DFT results

r2SCAN gives ScIr₄In₄ (R3̄m) a conventional cell volume (hexagonal axes) of 490.9 Å³ and a number of atoms in the cell of 27.